Calculated properties

crystal & symmetry & case & functional & result \\
\hline
AsCrSe4 & C2/m, monoclinic & T = 300 K & r²SCAN+rVV10 & cubic forces at classical thermal displacements percent of harmonic 20; four phonon percent of heat carrying phonons scattering 6; tunnelling percent of conductivity 1 \\
MgO7Se2 & P-1, triclinic & T = 300 K & r2SCAN & cubic forces at classical thermal displacements percent of harmonic 15 \\
GeSiS3 & P21/c & at 300 K & r²SCAN+rVV10 & cubic forces at classical thermal displacements percent of harmonic 16; four phonon percent of heat carrying phonons scattering 11; tunnelling percent of conductivity 7 \\
CaNiO7P2 & P-1, triclinic & T = 300 K & r²SCAN+U & cubic forces at classical thermal displacements percent of harmonic 13; four phonon percent of heat carrying phonons scattering 9; tunnelling percent of conductivity 12 \\
Al12W & Im-3, cubic & T = 600 K & r2SCAN & cubic forces at classical thermal displacements percent of harmonic 25; four phonon percent of heat carrying phonons scattering 10; tunnelling percent of conductivity 18 \\
Na4CoTeO6 & P2/c & at 300 K & r²SCAN+U & cubic forces at classical thermal displacements percent of harmonic 17; four phonon percent of heat carrying phonons scattering 11; tunnelling percent of conductivity 12 \\
L10 iron palladium & - & T = 600 K & r2SCAN & cubic forces at classical thermal displacements percent of harmonic 23; four phonon percent of heat carrying phonons scattering 14; tunnelling percent of conductivity 4 \\
CdInSbSe & R3m, rhombohedral & T = 600 K & r²SCAN+rVV10 & cubic forces at classical thermal displacements percent of harmonic 30; four phonon percent of heat carrying phonons scattering 37; tunnelling percent of conductivity 4 \\
goethite (FeO(OH)) & Pnma & at 600 K & r²SCAN+U & cubic forces at classical thermal displacements percent of harmonic 26 \\
SSeSn & P63mc, hexagonal & T = 600 K & r²SCAN+rVV10 & cubic forces at classical thermal displacements percent of harmonic 22; four phonon percent of heat carrying phonons scattering 9; tunnelling percent of conductivity 2 \\
Al2O7Si2 & C2/c, monoclinic & T = 600 K & r2SCAN & cubic forces at classical thermal displacements percent of harmonic 17; four phonon percent of heat carrying phonons scattering 13; tunnelling percent of conductivity 10 \\
ordered CaSe0.2S0.8 & C2/m, monoclinic & T = 300 K & r2SCAN & cubic forces at classical thermal displacements percent of harmonic 17; four phonon percent of heat carrying phonons scattering 10; tunnelling percent of conductivity 3 \\
AgPt2Se3 & P-3m1 & at 300 K & r2SCAN & cubic forces at classical thermal displacements percent of harmonic 18; four phonon percent of heat carrying phonons scattering 18; tunnelling percent of conductivity 7 \\
Gd2O5Ti & P21/c, monoclinic & T = 300 K & r2SCAN & cubic forces at classical thermal displacements percent of harmonic 15; four phonon percent of heat carrying phonons scattering 9; tunnelling percent of conductivity 16 \\
chalcopyrite zinc tin arsenide & - & T = 600 K & r²SCAN+rVV10 & cubic forces at classical thermal displacements percent of harmonic 25; four phonon percent of heat carrying phonons scattering 21; tunnelling percent of conductivity 3 \\
As2P & C2/m, monoclinic & T = 300 K & r²SCAN+rVV10 & cubic forces at classical thermal displacements percent of harmonic 14; four phonon percent of heat carrying phonons scattering 10; tunnelling percent of conductivity 0.00 \\
Sr6NiRu2O12 & C2/m & at 600 K & r²SCAN+U & cubic forces at classical thermal displacements percent of harmonic 22; four phonon percent of heat carrying phonons scattering 21 \\
NaPSr & P-62m, hexagonal & T = 300 K & r²SCAN+rVV10 & cubic forces at classical thermal displacements percent of harmonic 17; four phonon percent of heat carrying phonons scattering 5; tunnelling percent of conductivity 6 \\
AgPd2S3 & P-3m1, trigonal & T = 600 K & r2SCAN & cubic forces at classical thermal displacements percent of harmonic 25; four phonon percent of heat carrying phonons scattering 29; tunnelling percent of conductivity 28 \\
scandium(III) telluride & P21/m, monoclinic & T = 300 K & r²SCAN+rVV10 & cubic forces at classical thermal displacements percent of harmonic 19; four phonon percent of heat carrying phonons scattering 5; tunnelling percent of conductivity 3 \\
BaCaSi & P4/nmm, tetragonal & T = 300 K & r2SCAN & cubic forces at classical thermal displacements percent of harmonic 18; four phonon percent of heat carrying phonons scattering 17; tunnelling percent of conductivity 3 \\
Hf3N2O3 & Cmcm, orthorhombic & T = 600 K & r2SCAN & cubic forces at classical thermal displacements percent of harmonic 17; four phonon percent of heat carrying phonons scattering 9; tunnelling percent of conductivity 7 \\
CrIn2O8Te & Cmmm, orthorhombic & T = 600 K & r2SCAN & cubic forces at classical thermal displacements percent of harmonic 20; four phonon percent of heat carrying phonons scattering 11; tunnelling percent of conductivity 7 \\
BaMgP2O7 & P21/c & at 300 K & r2SCAN & cubic forces at classical thermal displacements percent of harmonic 14 \\
BaCa3Te4 & P63/mmc & at 300 K & r²SCAN+rVV10 & cubic forces at classical thermal displacements percent of harmonic 20; four phonon percent of heat carrying phonons scattering 8; tunnelling percent of conductivity 6 \\
β-copper(II) pyrovanadate & C2/c, monoclinic & T = 300 K & r2SCAN & cubic forces at classical thermal displacements percent of harmonic 16 \\
SrGeV2O8 & C2/c & at 600 K & r2SCAN & cubic forces at classical thermal displacements percent of harmonic 20; four phonon percent of heat carrying phonons scattering 14; tunnelling percent of conductivity 35 \\
3R-tungsten diselenide & - & T = 600 K & r²SCAN+rVV10 & cubic forces at classical thermal displacements percent of harmonic 17; four phonon percent of heat carrying phonons scattering 5; tunnelling percent of conductivity 0.00 \\
F6Mn2V & P42/mnm, tetragonal & T = 300 K & r²SCAN+U & cubic forces at classical thermal displacements percent of harmonic 23; four phonon percent of heat carrying phonons scattering 15; tunnelling percent of conductivity 9 \\
BeCN2 & I-42d, tetragonal & T = 300 K & r2SCAN & cubic forces at classical thermal displacements percent of harmonic 14; four phonon percent of heat carrying phonons scattering 9; tunnelling percent of conductivity 3 \\
Ga2InN3 & Cmc21, orthorhombic & T = 300 K & r2SCAN & cubic forces at classical thermal displacements percent of harmonic 15; four phonon percent of heat carrying phonons scattering 4; tunnelling percent of conductivity 0.00 \\
CrS4ScZn & Imma, orthorhombic & T = 300 K & r2SCAN & cubic forces at classical thermal displacements percent of harmonic 18; four phonon percent of heat carrying phonons scattering 5; tunnelling percent of conductivity 2 \\